DFT results

Crystal, Symmetry, Theory, Result
intermetallic Y3MgFe8, "R3m, rhombohedral", DFT (r2SCAN), ⟨V_Bader⟩(Y) 15.1 Å^3; ⟨V_Bader⟩(Mg) 6.5 Å^3; ⟨V_Bader⟩(Fe) 17.8 Å^3
tricopper silicide (Cu3Si), "P63/mmc, hexagonal", DFT (r2SCAN), ⟨V_Bader⟩(Cu) 11.1 Å^3; ⟨V_Bader⟩(Si) 13.3 Å^3
intermetallic MgPdAu4, "C2/m, monoclinic", DFT (r2SCAN), ⟨V_Bader⟩(Mg) 5.5 Å^3; ⟨V_Bader⟩(Pd) 16.9 Å^3; ⟨V_Bader⟩(Au) 19.7 Å^3
CsBeCrS3, Cmcm, DFT (r2SCAN), ⟨V_Bader⟩(Cs) 34.7 Å^3; ⟨V_Bader⟩(Be) 2.0 Å^3; ⟨V_Bader⟩(Cr) 9.8 Å^3; ⟨V_Bader⟩(S) 28.2 Å^3
intermetallic Ru3Rh3Pt, "P63/m, hexagonal", DFT (r2SCAN), ⟨V_Bader⟩(Ru) 13.3 Å^3; ⟨V_Bader⟩(Rh) 13.9 Å^3; ⟨V_Bader⟩(Pt) 15.6 Å^3
Nb3Zn3C, Fd-3m, DFT (r2SCAN), ⟨V_Bader⟩(Nb) 14.8 Å^3; ⟨V_Bader⟩(Zn) 14.9 Å^3; ⟨V_Bader⟩(C) 11.3 Å^3
intermetallic ScMn2Pd9, "P4/mmm, tetragonal", DFT (r2SCAN), ⟨V_Bader⟩(Sc) 9.8 Å^3; ⟨V_Bader⟩(Mn) 10.9 Å^3; ⟨V_Bader⟩(Pd) 16.7 Å^3
Au2AgAl, Imm2, DFT (r2SCAN), ⟨V_Bader⟩(Au) 21.1 Å^3; ⟨V_Bader⟩(Ag) 16.5 Å^3; ⟨V_Bader⟩(Al) 8.1 Å^3
intermetallic La3YAu4, "P4/mmm, tetragonal", DFT (r2SCAN), ⟨V_Bader⟩(La) 22.7 Å^3; ⟨V_Bader⟩(Y) 15.7 Å^3; ⟨V_Bader⟩(Au) 30.7 Å^3
Ag2Zn(CO3)2, "R-3, rhombohedral", DFT (r2SCAN), ⟨V_Bader⟩(Ag) 17.0 Å^3; ⟨V_Bader⟩(Zn) 8.6 Å^3; ⟨V_Bader⟩(C) 3.1 Å^3; ⟨V_Bader⟩(O) 12.2 Å^3
PuTcF7 (plutonium technetium fluoride), "P21, monoclinic", r2SCAN+U, ⟨V_Bader⟩(Pu) 17.6 Å^3; ⟨V_Bader⟩(Tc) 10.5 Å^3; ⟨V_Bader⟩(F) 15.2 Å^3
intermetallic NiCu3, "P-6m2, hexagonal", DFT (r2SCAN), ⟨V_Bader⟩(Ni) 11.2 Å^3; ⟨V_Bader⟩(Cu) 11.1 Å^3